Calculated properties

| Crystal | Space group | Method | Result |
|---|---|---|---|
| HfMg$_4$Sc | P4/mmm, no. 123 | r²SCAN | nearest-neighbour Mg–Hf distance 3.13 angstrom; d$_{NN}$(Mg–Mg) 3.15 angstrom; d$_{NN}$(Sc–Sc) 3.17 angstrom |
| Bi$_2$InPd$_5$ | I4/mmm, no. 139 | r²SCAN | nearest-neighbour Pd–In distance 2.79 angstrom; d$_{NN}$(Pd–Pd) 2.79 angstrom; nearest-neighbour Pd–Bi distance 2.85 angstrom |
| Bi$_2$LaRb$_3$S$_6$ | C2/m, no. 12 | r2SCAN+rVV10 | nearest-neighbour Bi–S distance 2.85 angstrom; nearest-neighbour La–S distance 2.90 angstrom; nearest-neighbour Rb–S distance 3.29 angstrom |
| Cs2VIBr5 | I4mm | r2SCAN+U+rVV10 | nearest-neighbour V–Br distance 2.48 angstrom; nearest-neighbour V–I distance 2.75 angstrom; nearest-neighbour Cs–Br distance 3.79 angstrom |
| kanonaite (AlMnSiO$_5$) | - | r2SCAN+U | nearest-neighbour Si–O distance 1.62 angstrom; nearest-neighbour Al–O distance 1.80 angstrom; nearest-neighbour Mn–O distance 1.87 angstrom |
| InMgBa | P4/nmm, no. 129 | r²SCAN | nearest-neighbour Mg–In distance 3.02 angstrom; nearest-neighbour Ba–In distance 3.69 angstrom |
| Sn$_2$InY | I4/mmm, no. 139 | r²SCAN | d$_{NN}$(Sn–Sn) 3.22 angstrom; nearest-neighbour Y–In distance 3.22 angstrom |
| ZnPdBa | P6$_3$/mmc, no. 194 | r²SCAN | nearest-neighbour Pd–Zn distance 2.58 angstrom; nearest-neighbour Ba–Pd distance 3.46 angstrom |
| PaRbAs$_2$ | R$\bar{3}$m, no. 166 | r2SCAN+rVV10 | nearest-neighbour Pa–As distance 2.85 angstrom; nearest-neighbour Rb–As distance 3.51 angstrom |
| SrK$_2$Rb$_3$Br$_6$ | C2/m, no. 12 | r2SCAN+rVV10 | nearest-neighbour Sr–Br distance 3.10 angstrom; nearest-neighbour K–Br distance 3.33 angstrom; nearest-neighbour Rb–Br distance 3.48 angstrom |
| Sn$_2$Pt$_5$Ca | Immm, no. 71 | r²SCAN | nearest-neighbour Pt–Sn distance 2.57 angstrom; nearest-neighbour Ca–Pt distance 3.29 angstrom |
| K2LiCdBr5 | Cmc21 | r2SCAN+rVV10 | nearest-neighbour Li–Br distance 2.42 angstrom; nearest-neighbour Cd–Br distance 2.68 angstrom; nearest-neighbour K–Br distance 3.19 angstrom |
| LiCo5Se8 | F-43m | r²SCAN | nearest-neighbour Co–Se distance 2.35 angstrom; nearest-neighbour Li–Se distance 2.43 angstrom |
| HoNi2Ge2 | No. 139 | r²SCAN | nearest-neighbour Ni–Ge distance 2.33 angstrom; nearest-neighbour Ho–Ge distance 3.11 angstrom |
| Ru$_3$CoSc$_2$ | R$\bar{3}$m, no. 166 | r²SCAN | nearest-neighbour Co–Ru distance 2.53 angstrom; nearest-neighbour Sc–Ru distance 2.96 angstrom |
| PuU$_2$PaAs$_4$ | P2/m, no. 10 | r²SCAN | nearest-neighbour Pa–As distance 2.92 angstrom; nearest-neighbour U–As distance 2.92 angstrom; nearest-neighbour Pu–As distance 2.94 angstrom |
| Li2CrZrS4 | P2/m | r²SCAN | nearest-neighbour Cr–S distance 2.46 angstrom; nearest-neighbour Zr–S distance 2.54 angstrom; nearest-neighbour Li–S distance 2.58 angstrom |
| CuPtO4 | P21/c | r2SCAN+U | nearest-neighbour Pt–O distance 1.94 angstrom; nearest-neighbour Cu–O distance 1.98 angstrom |
| Ta$_2$CAs | R3m, no. 160 | r²SCAN | nearest-neighbour Ta–C distance 2.21 angstrom; nearest-neighbour Ta–As distance 2.65 angstrom |
| Mo$_3$Hf | Immm, no. 71 | r²SCAN | d$_{NN}$(Mo–Mo) 2.71 angstrom; nearest-neighbour Hf–Mo distance 2.79 angstrom |
| GaLu | Cmcm, no. 63 | r²SCAN | d$_{NN}$(Ga–Ga) 2.57 angstrom; nearest-neighbour Lu–Ga distance 2.97 angstrom |
| ScRhPdSb | F-43m | r²SCAN | nearest-neighbour Rh–Sb distance 2.81 angstrom; nearest-neighbour Sc–Pd distance 2.81 angstrom; nearest-neighbour Sc–Rh distance 2.81 angstrom |
| PtBa$_8$O$_2$ | C2/m, no. 12 | r2SCAN+rVV10 | nearest-neighbour Ba–O distance 2.42 angstrom; nearest-neighbour Ba–Pt distance 3.09 angstrom |
| AlGaIrNi | P4mm, no. 99 | r²SCAN | nearest-neighbour Ni–Ga distance 2.48 angstrom; nearest-neighbour Ni–Al distance 2.51 angstrom; nearest-neighbour Ir–Al distance 2.57 angstrom |
| Sc$_2$KF$_7$ | Cmmm, no. 65 | r²SCAN | nearest-neighbour Sc–F distance 2.02 angstrom; nearest-neighbour K–F distance 2.82 angstrom |
| Mg$_6$Y$_5$Ca | Immm, no. 71 | r²SCAN | nearest-neighbour Y–Mg distance 3.29 angstrom; nearest-neighbour Ca–Mg distance 3.35 angstrom |
| Sn$_6$PtBa$_2$ | P$\bar{3}$m1, no. 164 | r²SCAN | nearest-neighbour Pt–Sn distance 2.74 angstrom; nearest-neighbour Ba–Sn distance 3.61 angstrom |
| Na3In3OsO8 | R-3m | r²SCAN | nearest-neighbour Os–O distance 2.03 angstrom; nearest-neighbour In–O distance 2.20 angstrom; nearest-neighbour Na–O distance 2.42 angstrom |
| Zn$_3$La$_4$O$_9$ | Pnma, no. 62 | r²SCAN | nearest-neighbour Zn–O distance 1.92 angstrom; nearest-neighbour La–O distance 2.32 angstrom |
| Pt$_2$RhTa | P4/mmm, no. 123 | r²SCAN | d$_{NN}$(Pt–Pt) 2.75 angstrom; nearest-neighbour Ta–Rh distance 2.75 angstrom |
| Tl2GeTe3 | Pnma | r2SCAN+rVV10 | nearest-neighbour Ge–Te distance 2.59 angstrom; nearest-neighbour Tl–Te distance 3.25 angstrom |
| Mn$_5$V$_4$Zr | P4/mmm, no. 123 | r²SCAN | nearest-neighbour V–Mn distance 2.54 angstrom; nearest-neighbour Zr–Mn distance 2.96 angstrom |